Simulation summary

Ni2BaP2 (#139) was studied in r2SCAN, where its electric field gradient Vzz at Ba equals -6.90 ×10²¹ V/m², its electric field gradient asymmetry η at the barium nucleus equals 0.00, its unsigned quadrupole coupling constant (QCC) of Ba equals 39.4 MHz, its highest ν_NQR(Ba) equals 19.7 MHz, its electric field gradient Vzz at Ni equals 1.16 ×10²¹ V/m² and its electric field gradient asymmetry η at the nickel nucleus equals 0.00. InAuSrBa (#38) was studied in r2SCAN, where its electric field gradient Vzz at Ba equals 4.15 ×10²¹ V/m², its electric field gradient asymmetry η at the barium nucleus equals 0.41, its unsigned quadrupole coupling constant (QCC) of Ba equals 23.7 MHz, its highest ν_NQR(Ba) equals 12.2 MHz, its electric field gradient Vzz at Sr equals 4.91 ×10²¹ V/m² and its electric field gradient asymmetry η at the strontium nucleus equals 0.35. Within r2SCAN, BaSr4Tl5 (P4/mmm) is found to have an electric field gradient Vzz at Ba of -3.80 ×10²¹ V/m², an electric field gradient asymmetry η at the barium nucleus of 0.00, an unsigned quadrupole coupling constant (QCC) of Ba of 21.7 MHz and a highest ν_NQR(Ba) of 10.8 MHz. Within r²SCAN+rVV10, BiCsBr4 (#14) is found to have an electric field gradient Vzz at Cs of -3.99 ×10²¹ V/m², an electric field gradient asymmetry η at the cesium nucleus of 0.16, an unsigned quadrupole coupling constant (QCC) of Cs of 0.331 MHz, a highest ν_NQR(Cs) of 0.071 MHz, an electric field gradient Vzz at Bi of 31.8 ×10²¹ V/m² and an electric field gradient asymmetry η at the bismuth nucleus of 0.11.